DFT results

spinel tricobalt tetraselenide [Fd3̄m] / r2SCAN (remark: the magnetic order is undecided) / magnetic moment 0.00 μB per formula unit
CuZnO2 [P-4m2] / PBE / magnetic moment 0.91 μB per formula unit
MnZn [Pm-3m] / WC (remark: other calculations of this phase find no net moment) / magnetic moment 2.76 μB per formula unit
Rb₃InAs₂ [R3̄m] / r2SCAN+rVV10 / magnetic moment 0.00 μB per formula unit
Ga₃₂Al₁₅O₆₉(BO₃) [P3] / r2SCAN / magnetic moment 0.00 μB per formula unit
BaMoF₈ [P422] / r2SCAN+rVV10 / magnetic moment 0.00 μB per formula unit
Sr₆Cu₃N₅ [P4₂mc] / r2SCANh / magnetic moment 0.00 μB per formula unit
titanium trisulfide (TiS₃) [P2₁/m] / PBE / magnetic moment 0.00 μB per formula unit
yttrium indium oxide (YInO₃) [P6₃cm] / r2SCAN / magnetic moment 0.00 μB per formula unit
MnCoCuNi [Pmmm] / BEEF-vdW (remark: another spin order may be lower) / magnetic moment 5.64 μB per formula unit
Y₆MnBi₂ [P6̄2m] / r2SCAN / magnetic moment 1.34 μB per formula unit
Th4SbTe3 [Pm-3m] / r2SCAN / magnetic moment 0.00 μB per formula unit
Ca₂PtRhO₆ [P2₁/c] / r2SCAN (remark: the magnetic order is undecided) / magnetic moment 1.0 μB per formula unit
Cu2InAlSe3S [P1] / r2SCAN+rVV10 / magnetic moment 0.00 μB per formula unit
Ga28Al3SbO48 [P1] / r2SCANh / magnetic moment 0.00 μB per formula unit
Sr₂YPaO₆ [P2₁/c] / r2SCAN / magnetic moment 0.00 μB per formula unit